Calculated properties

According to r²SCAN, Cu3Au-type Mn3Rh has an E_f of -0.33 eV atom⁻¹.
According to GGA-PBE, TbNi2BeSi (I4mm, no. 107) has an E_f of -0.58 eV atom⁻¹.
According to r²SCAN, Ba2WO3F4 (Cc, no. 9) has an E_f of -3.46 eV atom⁻¹.
According to r²SCAN+U+rVV10, Mn2VCl6 (P-31m) has an E_f of -1.59 eV atom⁻¹.
According to r²SCAN, KPF6 (Cmc21) has an E_f of -3.01 eV atom⁻¹. In experiments on KPF6 (phase not stated), the formation enthalpy is -2337 kJ/mol.
At the PET-OMAD-S (machine-learned potential) level, C49 TiSi2 (Cmcm) shows an E_f of -0.67 eV atom⁻¹. In experiments on TiSi2 (orthorhombic, Fddd), the formation enthalpy is -42.9 kcal/mol.
According to r²SCAN, ZrMoP2 (Imm2, no. 44) has an E_f of -1.02 eV atom⁻¹.
According to r²SCAN+rVV10, LuMoN3 (R3c, no. 161) has an E_f of -1.09 eV atom⁻¹.
At the PET-MAD-S 1.6 (machine-learned potential) level, RuIrAgMo (P3m1, no. 156) shows an E_f of 0.19 eV atom⁻¹.
According to r²SCAN, Li4MgO3 (C222_1, no. 20) has an E_f of -2.14 eV atom⁻¹.
At the r²SCAN level, barium lutetium tantalate (Ba2LuTaO6) (P2_1/c, no. 14) shows an E_f of -3.31 eV atom⁻¹.
According to MACE-MPA-0 (machine-learned potential), Ti2Mo2CN (I-4m2, no. 119) has an E_f of -0.57 eV atom⁻¹.
At the r²SCAN level, YP2O6F (I2_12_12_1, no. 24) shows an E_f of -2.91 eV atom⁻¹.
At the r²SCAN level, Ti4H3 (P-4m2) shows an E_f of -0.32 eV atom⁻¹.
According to r²SCAN+rVV10, Rb2PtI5 (P4/mmm, no. 123) has an E_f of -0.95 eV atom⁻¹.
According to r²SCAN, RbSb3O4I2 (P1, no. 1) has an E_f of -1.27 eV atom⁻¹.
At the GGA-PBE level, Al2InN3 (P-3m1, no. 164) shows an E_f of -0.60 eV atom⁻¹.
According to r²SCAN, SrCd2In2 (I4/mmm) has an E_f of -0.38 eV atom⁻¹.
At the r²SCAN+rVV10 level, Hg3O2 (P2_1/c, no. 14) shows an E_f of -0.34 eV atom⁻¹.
At the GGA-PBEsol level, CaBe2P2 (P-3m1) shows an E_f of -0.76 eV atom⁻¹.
At the r²SCAN+rVV10 level, PdRuAs2S2 (P2_1, no. 4) shows an E_f of -0.55 eV atom⁻¹.
According to GGA-PBE, Ni2PdPt (I4/mmm, no. 139) has an E_f of -0.04 eV atom⁻¹.
At the r²SCAN+D4 level, (As4S4)(SI2) (P1, no. 1) shows an E_f of -0.05 eV atom⁻¹.
At the GGA-PBEsol level, Zr7NbGa4 (P-3m1, no. 164) shows an E_f of -0.48 eV atom⁻¹.